Hg2Cd5Zn2Te3Se6 [P1] by r2SCAN+rVV10 => unit cell volume 521.5 Å³, number of formula units Z 1
Sn3SiO8 [Cmmm] by GGA-PBE => unit cell volume (24 atoms) 272.5 Å³
BaB2O4 [Aea2] by r2SCAN meta-GGA => unit-cell volume (28 atoms) 395.4 Å³
Li2MgSnSe4 [I-4] by MACE-MPA-0 (machine-learned potential) => unit cell volume (16 atoms) 424.3 Å³
HfCuSn [P63mc] by r2SCAN meta-GGA => conventional cell volume (Z = 2) 110.1 Å³
CSi [Cm] by Tersoff (force field) (remark: doubtful: it relaxed to a cell whose proportions differ from the given one's by over 8%) => unit-cell volume (20 atoms) 210.4 Å³
In2LaY [Fm-3m] by r2SCAN meta-GGA => volume of the conventional unit cell (Z = 4) 459.8 Å³
MgLa2SiO6 [I4/m] by r2SCAN meta-GGA => conventional cell volume (Z = 2) 221.0 Å³, volume per atom 11.05 Å³